DFT results

| compound | space group | theory | K0 [GPa] |
|---|---|---|---|
| Rb2CdF2Br2 | No. 139 | B3LYP+SOC | 16 |